## Ba2ZnH6 [P-3m1, #164]
DFT-HSE06 results
calculated direct gap Eg,dir: 2.678 eV

## ordered Cs0.5K0.5InO [Cm, #8]
DFT-HSE06 results
calculated direct gap Eg,dir: 1.882 eV

## ordered Ge0.5Sn0.5S1.5Se0.5 [Pm, #6]
SCAN results
calculated direct gap Eg,dir: 0.801 eV

## ordered Hf0.25Zr0.75O2 [C222, #21], in the HfTi3O8 lattice
DFT-HSE06 results
calculated direct gap Eg,dir: 5.934 eV

## ordered GaP0.75As0.25 [P-43m, #215], in the Ga4P3Sb lattice
DFT-PBEsol results
calculated direct gap Eg,dir: 0.915 eV

## C2H6N10S2 [P-1, #2]
HSE06+D3(BJ) results
calculated direct gap Eg,dir: 3.487 eV

## CsAuF6 [R-3, #148]
SOGGA11-X results
calculated direct gap Eg,dir: 7.112 eV

## Si3Ge7 [R3m], -1% biaxial strain in the (0001) plane
GAM results
calculated direct gap Eg,dir: 0.433 eV

## IrN2 [P2_1/c, #14], biaxially strained by -0.75% in the (100) plane
DFT-PBEsol results
calculated direct gap Eg,dir: 0.949 eV

## SnZrBr6 [R-3], (11-20) surface, 17.1 Å film
HISS results
calculated direct gap Eg,dir: 2.823 eV

## Ca2Na2SeTeF2 [P4mm, #99]
DFT-HSE06 results
calculated direct gap Eg,dir: 2.692 eV
harmonic average of the effective mass of holes over crystal directions: 0.619 m₀
G_VRH: 16.91 GPa
E_VRH: 44.93 GPa
second-order elastic constant C11: 78.73 GPa
second-order elastic constant C12: 21.55 GPa

## InClBr2 [C2]
HSEsol results
calculated direct gap Eg,dir: 4.087 eV

## CdGeN2 [I-42d, #122], biaxially strained by +0.8% in the (001) plane
DFT (LDA) results
calculated direct gap Eg,dir: 0.879 eV

## In2GaBNP3 [P1, #1], biaxially strained by +2% in the (010) plane, cell otherwise fixed
DFT-HSE06 results
calculated direct gap Eg,dir: 0.733 eV
strain energy Es: 10.53 meV per atom
avg. in-plane stress (+ = tension): 4.759 GPa

## Cs2SeCl4Br2 [I4/mmm, #139]
DFT-HSE06 results
calculated direct gap Eg,dir: 3.347 eV
harmonic average of the effective mass of holes over crystal directions: 1.833 m₀
G_VRH: 5.09 GPa
E_VRH: 12.84 GPa
second-order elastic constant C11: 17.18 GPa
second-order elastic constant C12: 4.78 GPa

## CuAgSi2N2O2 [Pm, #6]
DFT-r2SCAN results
calculated direct gap Eg,dir: 1.716 eV